{"formula": "cubic Ba₂SrSeO₆", "sg": "Fm3̄m, #225", "xc": "PBEsol", "density [g/cm³]": 6.142, "mean distance to the nearest neighbour [Å]": 2.101, "lattice constant a [Å]": 8.344, "mean distance from the Se site to its 6 nearest neighbours [Å]": 1.819}
{"formula": "orthorhombic La₃In₃Al₂", "sg": "Cmcm, #63", "xc": "r2SCAN", "elastic constant (C11) [GPa]": 98.3, "elastic constant (C12) [GPa]": 47.5, "elastic constant (C13) [GPa]": 39.3, "elastic constant (C22) [GPa]": 100, "elastic constant (C23) [GPa]": 23.4, "elastic constant (C33) [GPa]": 113}
{"formula": "AmSeS", "sg": "P21/c", "xc": "r2SCAN", "mean Bader basin volume (Am) [Å³]": 19.7, "mean Bader basin volume (Se) [Å³]": 23.0, "mean Bader basin volume (S) [Å³]": 24.9}
{"formula": "P4₂/nmc HfO₂(001) with a Fd3̄m MgAl₂O₄(100) overlayer", "xc": "r2SCAN+rVV10", "shortest distance across [Å]": 1.80}
{"formula": "monoclinic Ta₂RhSe₆", "sg": "C2/m, #12", "xc": "r2SCAN+rVV10", "elastic constant (C44) [GPa]": 32.4, "elastic constant (C55) [GPa]": 30.7, "elastic constant (C66) [GPa]": 23.2, "elastic constant (C15) [GPa]": 9.8, "elastic constant (C25) [GPa]": 7.0, "elastic constant (C35) [GPa]": 24.0}
{"formula": "rhombohedral Mo₂ZnC", "sg": "R3̄m, #166", "xc": "PBEsol", "elastic Debye temperature [K]": 432.4}
{"formula": "monoclinic Tl₃PmY₂S₆", "sg": "C2/m, #12", "xc": "r2SCAN+rVV10", "remark": "4f levels left out", "energy above hull [meV/atom]": 2, "density [g/cm³]": 5.95, "formation energy with spin-orbit coupling [eV/atom]": -1.688}
{"formula": "rhombohedral BaCaPdGa", "sg": "R3m, #160", "xc": "r2SCAN+rVV10", "log moment slope with log volume": -2.81, "hydrostatic bulk modulus [GPa]": 19.8}
{"formula": "monoclinic TlNi₃O₆", "sg": "C2/m, #12", "case": "(010) slab, 12.7 Å thick film", "xc": "PBEsol+DMFT", "largest lasting moment of a d shell in the paramagnet [μB]": 1.105, "largest instantaneous moment of a d shell [μB]": 1.453, "mass enhancement of the quasiparticles": 1.982}
{"formula": "Fm3̄m CaO(100) with a P6/mmm TaB₂(101̄2) overlayer", "xc": "r2SCAN+rVV10", "remark": "this method failed a lab check: work of separation", "work of separation [J/m²]": 1.34}
{"formula": "monoclinic Rh₂Sn₅", "sg": "C2/c, #15", "xc": "r2SCAN", "density [g/cm³]": 8.80, "energy above competing phases [meV/atom]": 92, "cohesive energy [eV/atom]": 4.14, "states at Fermi level [per eV per atom]": 0.41}
{"formula": "cubic CsLiMoO₄", "sg": "F4̄3m, #216", "case": "conduction electrons", "xc": "r2SCAN + SOC", "Seebeck coefficient at 300 K (doping 1e+18 per cm³) [μV/K]": -719, "Seebeck coefficient at 300 K (doping 1e+19 per cm³) [μV/K]": -521, "Seebeck coefficient at 300 K (doping 1e+20 per cm³) [μV/K]": -325, "Seebeck coefficient at 300 K (doping 1e+21 per cm³) [μV/K]": -144}
{"formula": "rutile GeO₂", "sg": "P4₂/mnm, #136", "case": "missing O atom", "xc": "r2SCAN with HSE06 band edges", "remark": "further charges may be stable", "transition level above valence band (+2/0) [eV]": 2.46, "transition level below conduction band (+2/0) [eV]": 1.27}
{"formula": "orthorhombic Ru₂AgCu₃", "sg": "Amm2, #38", "xc": "r2SCAN", "lowest optical phonon at the zone centre (negative if imaginary) [cm⁻¹]": 55.22}
{"formula": "tetragonal WZn₂Ga", "sg": "P4/mmm, #123", "xc": "r2SCAN", "lowest optical phonon at the zone centre (negative if imaginary) [cm⁻¹]": 129.8}
{"formula": "orthorhombic AgScSnTe₃", "sg": "Cmcm, #63", "xc": "r2SCAN+rVV10", "mean Bader charge (Ag) [e]": -0.02, "mean Bader charge (Sc) [e]": 1.68, "mean Bader charge (Sn) [e]": 0.80, "mean Bader charge (Te) [e]": -0.82}
{"formula": "orthorhombic NaCrPu₂N₄", "sg": "Cmcm, #63", "xc": "r2SCAN", "field gradient Vzz (Na) [×10²¹ V/m²]": 0.47, "field gradient's asymmetry (Na)": 0.07, "quadrupole coupling size (Na) [MHz]": 1.19, "highest NQR line (Na) [MHz]": 0.594, "field gradient Vzz (Cr) [×10²¹ V/m²]": -7.95, "field gradient's asymmetry (Cr)": 0.46}
{"formula": "Mo₂N(001) (anti-anatase type)/RuAl(110) interface", "xc": "r2SCAN+rVV10", "spacing [Å]": 2.33}
{"formula": "monoclinic Fr₂US₃", "sg": "C2/m, #12", "xc": "r2SCAN+rVV10", "effective density of valence states at 300 K [per cm³]": 4.8e+20, "distance to the next valence band of its spin [eV]": 0.00, "distance to the valence top of the other spin [eV]": 1.11}
{"formula": "monoclinic Ru₂Sb₃P", "sg": "Pm, #6", "xc": "r2SCAN", "remark": "may be too low, without LO-TO splitting", "highest phonon frequency [cm-1]": 381}
{"formula": "rhombohedral La₆IrO₁₂", "sg": "R3̄, #148", "xc": "r2SCAN", "shear modulus [GPa]": 52.2, "Young's modulus [GPa]": 138, "Poisson ratio": 0.32, "density [g/cm³]": 6.64, "hydrostatic bulk modulus [GPa]": 130, "universal anisotropy index": 0.05}
{"formula": "Y2Co3AlGe4", "sg": "P-4m2", "case": "In substituting for Al, 1 in 4", "xc": "r2SCAN", "mean distance from the doped site to its 8 nearest neighbours [Å]": 2.780}
{"formula": "c-BN", "case": "missing N atom, at the chemical potential limit most favorable to the defect", "xc": "r2SCAN with HSE06 band edges", "remark": "further charges may be stable", "formation energy with Fermi level at valence band top (charge -3) [eV]": 19.01}
{"formula": "tetragonal LaC₂", "xc": "r2SCAN", "plasma energy [eV]": 5.7, "root mean square Fermi speed [×10⁶ m/s]": 0.81, "states of both spins at Fermi level [per eV per atom]": 0.33, "electron phonon coupling lambda": 0.48, "transport electron phonon coupling": 0.51, "phonon energy below which half of the transport coupling lies [meV]": 14}